Crystal	Symmetry	System	Method	Remark	Result	measured
ordered Ga0.25Al0.75N	Pmn21	-	r2SCAN	-	bulk modulus 207 GPa	-
B6Mg4O13	I-43m	-	first-order quasi-harmonic phonons in HSE06 (with r2SCAN's k-mesh correction)	-	highest thermal expansion in any direction at 300 K by HSE06 3.0 10⁻⁶/K; size of the thermal expansion along the axis that changes most at 300 K by HSE06 3 10⁻⁶/K	-
non-crystalline PbO-Nb2O5-ZrO2-Bi2O3 (24.2 mol% ZrO2, 16.4 mol% Nb2O5 and 4.8 mol% Bi2O3, balance PbO)	-	-	r2SCAN+rVV10	a learned potential made the glass; the cells have voids	density 6.62 g/cm³	-
Kr	Fm-3m	at 4 GPa	GW (G0W0 from HSE06)	-	theoretical smallest direct gap 11.47 eV	Kr (solid, Fm-3m) at ambient pressure: band gap 11.7 eV (from Wannier series limit, n=2 and 3 lines, optical exciton series)
Al3IrLa3Sn2	P-62m	-	r2SCAN	-	resistivity times mean free path along worst axis 45.0 ×10⁻¹⁶ Ω m²	-
Au4BiPd4	I4/mmm	-	PET-OMAD-S (machine-learned potential)	-	lowest optical phonon at the zone centre (negative if imaginary) 67.62 cm⁻¹	-
Ta2B(101)/SiO2(101) (I-42d)	-	-	r2SCAN+rVV10	-	shortest distance across 2.06 Å; interface dipole -0.67 eV	-
α-beryllia	-	ε_[1-100] = +1%, uniaxial	r2SCAN	-	mean transverse strain -0.185 %	-
AlBa2S5Sc	Cmc21	-	r2SCAN+rVV10	-	field gradient Vzz (Sc) 1.45 ×10²¹ V/m²; field gradient's asymmetry (Sc) 0.50; quadrupole coupling size (Sc) 7.69 MHz; highest NQR line (Sc) 1.60 MHz; field gradient Vzz (Al) -1.53 ×10²¹ V/m²; field gradient's asymmetry (Al) 0.69	-
LaIrAl2	R-3m	-	r2SCAN	-	field gradient Vzz (La) -3.21 ×10²¹ V/m²; field gradient's asymmetry (La) 0.00; quadrupole coupling size (La) 16.0 MHz; highest NQR line (La) 3.42 MHz; field gradient Vzz (Al) 3.05 ×10²¹ V/m²; field gradient's asymmetry (Al) 0.00	-
LaCrO3	R-3c	at 600 K	r2SCAN+U	-	median free path (heat carriers) 1.3 nm; median speed (heat carriers) 2.6 km/s; median lifetime (heat carriers) 0.55 ps	-
Hf3Ni2Si3	Cmcm	-	r2SCAN	-	magnetic moment 0.00 μB per atom	-